Simulation summary

With r2SCAN meta-GGA, we obtain for Cu<sub>3</sub>Bi<sub>2</sub>YO<sub>6</sub> [No. 12] a unit-cell volume (24 atoms) of 397.0 Å³.

Calculations on Al<sub>2</sub>Ga<sub>3</sub>N<sub>4</sub>As [No. 160] with OFR2 yield a conventional cell volume (hexagonal axes, 30 atoms) of 401.5 Å³.

With r2SCAN meta-GGA, we obtain for In<sub>2</sub>AgSbO<sub>6</sub> [No. 146] a conventional cell volume (hexagonal axes) of 391.2 Å³, a number of atoms in the cell of 30 and a volume per atom of 13.04 Å³.

With PET-OMat-S+D3(BJ) (machine-learned potential), we obtain for GaAl2N3 [Imm2] a unit cell volume (12 atoms) of 129.4 Å³ and a volume per atom of 10.78 Å³.

Calculations on Gd<sub>3</sub>Ga<sub>5</sub>O<sub>12</sub> garnet with r2SCAN+D3 yield a volume of the conventional unit cell (160 atoms) of 1878 Å³.

Calculations on the cesium lanthanum indium iodide CsLaIn4I8 [I-4] with r2SCAN+rVV10 yield a cell volume V of 1123 Å³ and a number of formula units Z of 2.

With DFT (PBE), we obtain for Bi<sub>3</sub>O<sub>3</sub>ClF<sub>2</sub> [No. 129] a volume of the conventional unit cell of 308.9 Å³ and a number of atoms in the cell of 18.

With Stillinger-Weber (force field), we obtain for Hg4Se3Te [Pmm2] a unit-cell volume of 235.6 Å³, a number of formula units Z of 1 and a volume per atom of 29.46 Å³.

Calculations on L12 AlZr<sub>3</sub> with optB88-vdW yield a volume of the conventional unit cell of 83.44 Å³ and a number of formula units Z of 1.

With DFT (PBE), we obtain for cubic hafnia a unit cell volume (Z = 4) of 131.7 Å³.

Calculations on TlBr2F [C2/m] with r2SCAN+rVV10 yield a unit cell volume (Z = 4) of 468.8 Å³ and a volume per atom of 29.30 Å³.

With DFT (PBEsol), we obtain for Cd5Cu [P4/mmm] a unit cell volume of 114.8 Å³ and a number of atoms in the cell of 6.

With r2SCAN meta-GGA, we obtain for MnFe3Al8 [P42/mnm] a unit cell volume (48 atoms) of 614.9 Å³ and a volume per atom of 12.81 Å³.

With PET-OMat-S (machine-learned potential), we obtain for Ag<sub>3</sub>Mn [No. 123] a unit cell volume of 69.48 Å³ and a number of formula units Z of 1.

Calculations on cubic BTO [No. 221] with SCAN yield a cell volume of 64.22 Å³ and a number of atoms in the cell of 5.

Calculations on GaAu<sub>2</sub>LaSi [No. 129] with DFT (PBEsol) yield a volume of the conventional unit cell of 196.7 Å³ and a number of formula units Z of 2.

Calculations on Ni<sub>7</sub>V<sub>3</sub> [No. 12] with r2SCAN meta-GGA yield a unit-cell volume (Z = 2) of 220.8 Å³.

With r2SCAN+rVV10, we obtain for Tl<sub>2</sub>Li<sub>2</sub>GeTe<sub>4</sub> [No. 42] a conventional cell volume (Z = 4) of 1045 Å³.

With r2SCAN+rVV10, we obtain for TaNb2S6 [C2/m] a conventional cell volume (18 atoms) of 360.7 Å³ and a volume per atom of 20.04 Å³.

Calculations on CsCl-type LaAg [Pm-3m] with WC yield a volume of the conventional unit cell of 52.71 Å³ and a number of formula units Z of 1.

Calculations on NbW<sub>3</sub> [No. 25] with GAM yield a unit cell volume (8 atoms) of 133.3 Å³ and a volume per atom of 16.67 Å³.

With PET-MAD-S 1.6+D3(BJ) (machine-learned potential), we obtain for Mo<sub>4</sub>SSe<sub>7</sub> [No. 8] a unit cell volume of 489.3 Å³ and a number of formula units Z of 2.

Calculations on LiSi2P3 [Imm2] with r2SCAN+SOC yield a unit cell volume (Z = 2) of 227.9 Å³ and a volume per atom of 18.99 Å³.

Calculations on Al<sub>4</sub>P<sub>3</sub>Bi [No. 38] with PET-OMAD-S (machine-learned potential) yield a unit cell volume of 364.7 Å³ and a number of formula units Z of 2.